Computed values

compound & symmetry & theory & excess of the least direct gap over the band gap by DD-r2SCANH [eV] \\
\hline
KAsSe2 & C2/c & DD-r2SCANH with spin-orbit coupling & 0.11 \\
Li2Ge2O5 & Ccc2 & DD-r2SCANH with spin-orbit coupling & 0.13 \\